Within r2SCAN, Ti7VN8 in Fm-3m is found to have a wavelength at the reflectance minimum of 420 nm and a dip reflectance of 16 %.
Within r2SCAN, IrNiSnZr in #216 is found to have a wavelength at the reflectance minimum of 480 nm and a dip reflectance of 40 %.